Formula & Symmetry & Functional & Result \\
\hline
IrPd3Pt12 & No. 123 & r²SCAN & Ir-5d N(E_F) per eV per Ir atom 2.49; Pd-4d N(E_F) per eV per Pd atom 1.67; Pt-5d N(E_F) per eV per Pt atom 1.71 \\
C15 PrFe2 & - & r²SCAN & Pr-5d N(E_F) per eV per Pr atom 0.43; Fe-3d N(E_F) per eV per Fe atom 0.84 \\
Sc3Mg2Zn2 & No. 12 & r²SCAN & Sc-3d N(E_F) per eV per Sc atom 1.49; Zn-3d N(E_F) per eV per Zn atom 0.014 \\
ScMgAgAl & No. 216 & r²SCAN & Sc-3d N(E_F) per eV per Sc atom 0.70; Ag-4d N(E_F) per eV per Ag atom 0.051; Al-3p N(E_F) per eV per Al atom 0.32 \\